Computed values

## BiAsSeTe2 in P2/m
r2SCAN+D3(BJ) results
unit cell volume: 300.1 Å³
number of atoms in the cell: 10
volume per atom: 30.01 Å³

## trigonal carborundum (SiC) in P3m1, trigonal
GFN1-xTB (tight binding) results
unit cell volume (Z = 4): 91.88 Å³

## tetragonal BeMgS<sub>2</sub> in I-42d, tetragonal
r²SCAN results
conventional cell volume (Z = 4): 290.4 Å³

## monoclinic BaO<sub>8</sub>SrZr<sub>3</sub> in Cm, monoclinic
MACE-MPA-0 (machine-learned potential) results
volume of the conventional unit cell (Z = 2): 431.0 Å³

## tetragonal AuRh<sub>2</sub>Ti<sub>3</sub> in P4/mmm, tetragonal
PET-OMat-S (machine-learned potential) results
unit-cell volume: 94.15 Å³
number of atoms in the cell: 6

## AlB2-type NbB2 in P6/mmm
GGA-PBEsol results
unit cell volume (Z = 1): 27.22 Å³

## trigonal AlGa<sub>3</sub>N<sub>3</sub>P in P3m1, trigonal
r²SCAN results
unit cell volume (Z = 1): 105.9 Å³
volume per atom: 13.24 Å³

## RuPt2Ni2Si4 in P3m1
MACE-MPA-0 (machine-learned potential) results
unit-cell volume (9 atoms): 134.0 Å³

## rhombohedral perovskite praseodymium orthoaluminate
GGA-PBE results
volume of the conventional unit cell (hexagonal axes, 30 atoms): 330.9 Å³
volume per atom: 11.03 Å³

## cubic C<sub>4</sub>HfNb<sub>3</sub> in Pm-3m, cubic
rSCAN results
volume of the unit cell: 92.75 Å³
number of atoms in the cell: 8

## monoclinic HgS<sub>4</sub>Se<sub>4</sub>Zn<sub>7</sub> in Pm, monoclinic
Stillinger-Weber (force field) results
conventional cell volume: 352.9 Å³
number of formula units Z: 1

## orthorhombic Cu<sub>9</sub>Mg<sub>3</sub>Y<sub>2</sub> in C222, orthorhombic
r²SCAN results
cell volume V (28 atoms): 436.2 Å³

## monoclinic PdSe<sub>4</sub>Sn in P2/m, monoclinic
r2SCAN+rVV10 results
unit cell volume: 138.7 Å³
number of formula units Z: 1

## A15 Nb<sub>3</sub>Si in Pm-3n, cubic
HSE results
volume of the conventional unit cell (8 atoms): 131.1 Å³

## monoclinic Nb<sub>9</sub>O<sub>25</sub>W in C2, monoclinic
r2SCAN+U results
unit-cell volume: 966.7 Å³
number of formula units Z: 2

## IrNi6Cu2Ag3 in Immm
r²SCAN results
remark: doubtful
cell volume V: 304.1 Å³
number of atoms in the cell: 24

## Mg2SiGeO6 in P1
PET-OMat-S (machine-learned potential) results
cell volume V: 113.3 Å³
number of formula units Z: 1
volume per atom: 11.33 Å³

## orthorhombic AlGaHfTi in Pmmm, orthorhombic
HSE results
unit-cell volume: 68.73 Å³
number of atoms in the cell: 4

## tetragonal CN<sub>3</sub>TiW<sub>3</sub> in P4mm, tetragonal
GGA-PBEsol results
volume of the conventional unit cell: 79.62 Å³
number of formula units Z: 1

## monoclinic Ge<sub>3</sub>Pd<sub>3</sub>PtSi in Pm, monoclinic
SevenNet-l3i5 (machine-learned potential) results
unit-cell volume (8 atoms): 131.0 Å³
volume per atom: 16.37 Å³

## monoclinic As<sub>2</sub>Cu<sub>2</sub>MnO<sub>8</sub>Zn in C2/m, monoclinic
HSEsol results
volume of the conventional unit cell (Z = 2): 310.2 Å³

## orthorhombic O<sub>5</sub>SiTe in Pna2<sub>1</sub>, orthorhombic
r2SCAN+rVV10 results
volume of the unit cell: 366.0 Å³
number of atoms in the cell: 28

## orthorhombic barium bismuth titanate in Cmc2<sub>1</sub>, orthorhombic
r²SCAN results
volume of the conventional unit cell (Z = 4): 1254 Å³

## hexagonal titanium(IV) carbide (TiC) in P-6m2, hexagonal
GFN1-xTB (tight binding) results
conventional cell volume: 21.06 Å³
number of formula units Z: 1